scandium gallium aluminum nitride ScGa3Al3N7 (space group #8), neutral H interstitial (H_i), 42-atom cell, from the pure elements
functional: r2SCAN
ΔEf: 2.51 eV